When KMnAlO4 [P2/m] is calculated with r2SCAN+U, the electrons per atom (filled shells, O 2p) is 5.1 and the band centre from the valence band top (filled shells, O 2p) is -2.15 eV.
We ran r2SCAN on La2RhPd3As4 [P-4m2] and found that its electrons per atom (filled shells, Pd 4d) is 9.2, its band centre from the Fermi level (filled shells, Pd 4d) is -3.81 eV, its electrons per atom (filled shells, As 4s) is 1.6, its band centre from the Fermi level (filled shells, As 4s) is -11.59 eV, its electrons per atom (filled shells, As 4p) is 3.5 and its band centre from the Fermi level (filled shells, As 4p) is -3.96 eV.
When C18H16BNO4 [Cc] is calculated with r2SCAN+rVV10, the electrons per atom (filled shells, C 2p) is 2.7, the band centre from the valence band top (filled shells, C 2p) is -5.22 eV, the electrons per atom (filled shells, H 1s) is 0.7, the band centre from the valence band top (filled shells, H 1s) is -6.22 eV, the electrons per atom (filled shells, B 2p) is 1.1 and the band centre from the valence band top (filled shells, B 2p) is -7.25 eV.
When CuInGa [Pmmm] is calculated with r2SCAN, the electrons per atom (filled shells, Ga 4s) is 1.2, the band centre from the Fermi level (filled shells, Ga 4s) is -6.37 eV, the electrons per atom (filled shells, Ga 4p) is 2.2 and the band centre from the Fermi level (filled shells, Ga 4p) is -3.71 eV.
We ran r2SCAN on ErCo6Ge6 [P6/mmm] and found that its electrons per atom (filled shells, Er 5d) is 2.5, its band centre from the Fermi level (filled shells, Er 5d) is -4.00 eV, its electrons per atom (filled shells, Co 3d) is 8.0, its band centre from the Fermi level (filled shells, Co 3d) is -1.94 eV, its electrons per atom (filled shells, Ge 4s) is 1.4 and its band centre from the Fermi level (filled shells, Ge 4s) is -9.35 eV.
When ordered Hg0.5Cd0.5Po [R3m] is calculated with r2SCAN+rVV10, the electrons per atom (filled shells, Hg 5d) is 10, the band centre from the Fermi level (filled shells, Hg 5d) is -6.97 eV, the electrons per atom (filled shells, Cd 4d) is 10, the band centre from the Fermi level (filled shells, Cd 4d) is -8.73 eV, the electrons per atom (filled shells, Po 6p) is 4.9 and the band centre from the Fermi level (filled shells, Po 6p) is -2.18 eV.
We ran r2SCAN on CaLa2Zn4Si4 [Immm] and found that its electrons per atom (filled shells, La 5d) is 2.6, its band centre from the Fermi level (filled shells, La 5d) is -2.53 eV, its electrons per atom (filled shells, La 4f) is 0.2, its band centre from the Fermi level (filled shells, La 4f) is -1.95 eV, its electrons per atom (filled shells, Zn 3d) is 9.9 and its band centre from the Fermi level (filled shells, Zn 3d) is -7.86 eV.
We ran r2SCAN on brannerite-type copper metavanadate [C2/m] and found that its electrons per atom (filled shells, Cu 3d) is 9.1, its band centre from the valence band top (filled shells, Cu 3d) is -2.00 eV, its electrons per atom (filled shells, V 3d) is 2.9, its band centre from the valence band top (filled shells, V 3d) is -3.83 eV, its electrons per atom (filled shells, O 2p) is 4.8 and its band centre from the valence band top (filled shells, O 2p) is -3.05 eV.